We ran PET-OMAD-S (machine-learned potential) on NbAlRu (Pmma) and found that its lowest q = 0 optical phonon frequency ν_opt (minus sign if imaginary) is 83.96 cm^-1.
We ran DFT (PBEsol) on BaSe3 (P-421m) (on the lattice of BaTe3) and found that its lowest q = 0 optical phonon frequency ν_opt (minus sign if imaginary) is 30.05 cm^-1.
When MoNi (No. 123) is calculated with HISS, the lowest q = 0 optical phonon frequency ν_opt (minus sign if imaginary) is 189.0 cm^-1.
When LaAgCdSb2 (P3m1) (at 3 GPa) is calculated with r2SCAN meta-GGA, the lowest q = 0 optical phonon frequency ν_opt (minus sign if imaginary) is 46.17 cm^-1.
When LaCuAl2Ga (No. 107) (-1.5% biaxial strain in the (001) plane) is calculated with HSE06 hybrid DFT, the lowest q = 0 optical phonon frequency ν_opt (minus sign if imaginary) is 108.0 cm^-1.
We ran WC on KMg4Sb3 (R-3m) and found that its lowest q = 0 optical phonon frequency ν_opt (minus sign if imaginary) is 49.65 cm^-1.
We ran DFT-LDA on MnSb2 (No. 140) and found that its lowest q = 0 optical phonon frequency ν_opt (minus sign if imaginary) is 89.68 cm^-1.
When AgRhS2 (No. 160) is calculated with SevenNet-l3i5 (machine-learned potential), the lowest q = 0 optical phonon frequency ν_opt (minus sign if imaginary) is -29.88 cm^-1.
When BaMg2P2O8 (P-3) is calculated with MACE-MPA-0 (machine-learned potential), the lowest q = 0 optical phonon frequency ν_opt (minus sign if imaginary) is 66.34 cm^-1.
We ran BEEF-vdW on τ-MnAl (+1% uniaxial strain along [100]) and found that its lowest q = 0 optical phonon frequency ν_opt (minus sign if imaginary) is 283.9 cm^-1.
When TaMo4 (No. 87) is calculated with r2SCAN meta-GGA, the lowest q = 0 optical phonon frequency ν_opt (minus sign if imaginary) is 153.5 cm^-1.
When Cs2KInBr4 (No. 10) is calculated with DFT (PBEsol), the lowest q = 0 optical phonon frequency ν_opt (minus sign if imaginary) is 22.14 cm^-1, the one-third of the trace of the high-frequency dielectric tensor is 3.241 and the polarization-averaged long-wavelength refractive index is 1.800.
When Ra2LaMoO6 (No. 225) (-1.5% biaxial strain in the (001) plane, other dimensions held) is calculated with PET-MAD-S 1.6 (machine-learned potential), the lowest q = 0 optical phonon frequency ν_opt (minus sign if imaginary) is -60.16 cm^-1.
When Ir6Ge2Si (No. 174) is calculated with DFT (PBEsol), the lowest q = 0 optical phonon frequency ν_opt (minus sign if imaginary) is -72.75 cm^-1.
We ran HSE06 hybrid DFT on IrGe (P213) and found that its lowest q = 0 optical phonon frequency ν_opt (minus sign if imaginary) is 98.08 cm^-1.
When AuInSn (No. 131) is calculated with DFT-LDA, the lowest q = 0 optical phonon frequency ν_opt (minus sign if imaginary) is 49.98 cm^-1.
When Cs3F2Br (No. 164) (-4.5% biaxial strain in the (10-10) plane) is calculated with r2SCAN meta-GGA, the lowest q = 0 optical phonon frequency ν_opt (minus sign if imaginary) is 44.24 cm^-1, the one-third of the trace of the high-frequency dielectric tensor is 2.489 and the polarization-averaged long-wavelength refractive index is 1.578.
We ran HSE06 hybrid DFT on ordered Ti0.5Zr0.5Mo2 (No. 216) and found that its lowest q = 0 optical phonon frequency ν_opt (minus sign if imaginary) is 186.3 cm^-1.
We ran HSE06 hybrid DFT on HfNbMo2 (P4/mmm) and found that its lowest q = 0 optical phonon frequency ν_opt (minus sign if imaginary) is 93.92 cm^-1.
We ran PET-OMAD-S (machine-learned potential) on layered hexagonal MgMoN2 and found that its lowest q = 0 optical phonon frequency ν_opt (minus sign if imaginary) is 124.5 cm^-1.
When ordered K0.5Na0.5AlSi (No. 99) is calculated with DFT (PBEsol), the lowest q = 0 optical phonon frequency ν_opt (minus sign if imaginary) is 105.9 cm^-1.
When CsKS (No. 166) is calculated with DFT (PBEsol), the lowest q = 0 optical phonon frequency ν_opt (minus sign if imaginary) is 47.42 cm^-1, the one-third of the trace of the high-frequency dielectric tensor is 3.448, the average κL at 300 K is 0.944 W m-1 K-1, the lattice thermal conductivity perpendicular to the c axis at 300 K is 0.980 W m-1 K-1, the lattice contribution to the c-axis thermal conductivity at 300 K is 0.873 W m-1 K-1 and the isotopically pure lattice thermal conductivity κ_pure at 300 K, averaged over x, y and z is 0.945 W m-1 K-1.
When Mn5Pd (No. 47) is calculated with SevenNet-l3i5 (machine-learned potential), the lowest q = 0 optical phonon frequency ν_opt (minus sign if imaginary) is -101.8 cm^-1.
We ran r2SCAN+D3(BJ) on Pt3TeS5 (No. 8) and found that its lowest q = 0 optical phonon frequency ν_opt (minus sign if imaginary) is 57.45 cm^-1.